First-principles data

r2SCAN with HSE06 band edges run on tetragonal Li₂CN₂ in I4/mmm, P at the N position finished: zero-phonon line (ZPL) for electron capture at q = +1 = 3.77 eV, Franck-Condon shift dFC for capture of an electron by a center of charge +1 = 0.76 eV, mean energy of the phonons coupled to electron capture by a center of charge +1 = 93 meV, lower limit of the Huang-Rhys parameter for electron capture at q = +1 = 8.2, classical barrier for nonradiative electron capture in the +1 charge state = 2.95 eV, PL band maximum ħω_max for radiative capture of a CBM electron in charge state +1 = 3.01 eV
r2SCAN with HSE06 band edges run on 24R-SiC in R3m, B at the C position, 3a (0, 0, 0.24) finished: zero-phonon line (ZPL) for electron capture at q = 0 = 1.61 eV, Franck-Condon shift dFC for capture of an electron by a center of charge 0 = 0.33 eV, mean energy of the phonons coupled to electron capture by a center of charge 0 = 93 meV, lower limit of the Huang-Rhys parameter for electron capture at q = 0 = 3.5, classical barrier for nonradiative electron capture in the 0 charge state = 1.24 eV, PL band maximum ħω_max for radiative capture of a CBM electron in charge state 0 = 1.28 eV